crystal & symmetry & case & method & computed band gap [eV] \\
\hline
ordered Ga$_{0.375}$Al$_{0.625}$ & #65 & - & r²SCAN & 0.00 \\
B$_2$NAs & #115 & +1.5% uniaxial strain along [110] & HSE & 0.70 \\